At the DD-r2SCANH with spin-orbit coupling level, Sr$_2$Si$_5$N$_8$ (Pmn2$_1$, No. 31) shows a difference between the lowest direct and fundamental band gaps (E$_{dir}$ − E$_g$) in DD-r2SCANH of 0.05 eV.
At the DD-r2SCANH level, lithia (Li$_2$O) (I4$_1$/amd, No. 141) shows a difference between the lowest direct and fundamental band gaps (E$_{dir}$ − E$_g$) in DD-r2SCANH of 0.00 eV.